| Compound | Space group | Functional | RPA bulk modulus [GPa] |
|---|---|---|---|
| monoclinic HfN4Zr5 | C2/m, No. 12 | the RPA on the bulk modulus (on r2SCAN's orbitals) | 200 |